r²SCAN+rVV10 run on ThSb (Fm-3m) finished: magnetic moment = 0.00 μB/formula unit
r²SCAN run on Ta3Os (Pm-3n) finished: magnetic moment = 0.00 μB/formula unit
r²SCAN run on tetragonal ErPdB4 (No. 139) (remark: 4f moments left out) finished: magnetic moment = 0.00 μB/formula unit
r²SCAN run on tetragonal Sr2MnPd4As3 (No. 115) finished: magnetic moment = 0.00 μB/formula unit
PBEsol run on tetragonal NaCuAsO4 (No. 82) (remark: another spin order may be lower) finished: magnetic moment = 1.00 μB/formula unit
r²SCAN+rVV10 run on orthorhombic Sc3ZrGaSi2Te (No. 63) finished: magnetic moment = 0.00 μB/formula unit
r²SCAN+rVV10 run on Heusler Rh2MnPb finished: magnetic moment = 5.03 μB/formula unit
r²SCAN+rVV10 run on orthorhombic BiInO4 (No. 65) finished: magnetic moment = 0.00 μB/formula unit
r²SCAN run on orthorhombic Cu2Ge2AsP3 (No. 31) finished: magnetic moment = 0.00 μB/formula unit
optB86b-vdW run on monoclinic HfTiSe4 (No. 10) finished: magnetic moment = 0.00 μB/formula unit
r²SCAN run on rhombohedral NaEuS2 (No. 166) finished: magnetic moment = 6.0 μB/formula unit
r²SCAN run on rhombohedral YbU4N5 (No. 166) finished: magnetic moment = 0.38 μB/formula unit
r²SCAN run on orthorhombic CoRu (No. 51) finished: magnetic moment = 0.00 μB/formula unit
r²SCAN+rVV10 run on monoclinic TlAgCdSe2 (No. 10) finished: magnetic moment = 0.00 μB/formula unit
HSE06+D3 run on cubic manganous fluoride (No. 225) finished: magnetic moment = 0.00 μB/formula unit
r²SCAN+U+rVV10 run on Ba2TiOF6 (Cc) finished: magnetic moment = 0.00 μB/formula unit
r²SCAN+rVV10 run on orthorhombic Ca2BeP2 (No. 72) finished: magnetic moment = 0.00 μB/formula unit
r²SCAN run on La5Ag3 (P4/mmm) finished: magnetic moment = 0.00 μB/formula unit
r²SCAN run on tetragonal CaCuN (No. 131) finished: magnetic moment = 0.00 μB/formula unit
r²SCAN run on tetragonal Ba3Lu2O7 (No. 139) (remark: the magnetic order is undecided) finished: magnetic moment = 1.99 μB/formula unit
PBE run on orthorhombic Mn4As2P (No. 63) (remark: another spin order may be lower) finished: magnetic moment = 9.06 μB/formula unit
r²SCAN run on monoclinic Tm2Mo2C3 (No. 12) (remark: 4f moments left out) finished: magnetic moment = 0.00 μB/formula unit
r²SCAN+rVV10 run on orthorhombic caesium calcium chloride (No. 63) finished: magnetic moment = 0.00 μB/formula unit
r²SCAN run on orthorhombic ScSBr (No. 59) finished: magnetic moment = 0.00 μB/formula unit
r²SCAN run on monoclinic NaZnBeF5 (No. 15) finished: magnetic moment = 0.00 μB/formula unit
r²SCAN run on Ag2InGe (Cmcm) finished: magnetic moment = 0.00 μB/formula unit
WC run on tetragonal SmHfSi (No. 139) (remark: another spin order may be lower) finished: magnetic moment = 6.27 μB/formula unit
r²SCAN run on Tl2CeNpO6 (Fm-3m) finished: magnetic moment = 0.00 μB/formula unit
PBE run on orthorhombic VRhP (No. 62) finished: magnetic moment = 0.00 μB/formula unit
r²SCAN+rVV10 run on tetragonal GdZnBr5 (No. 85) finished: magnetic moment = 0.00 μB/formula unit
r²SCAN run on tetragonal La4Sn2Sb (No. 122) (remark: the magnetic order is undecided) finished: magnetic moment = 0.71 μB/formula unit
r²SCAN run on ZrCo2P2 (I4/mmm) (remark: other calculations of this phase find no net moment) finished: magnetic moment = 1.32 μB/formula unit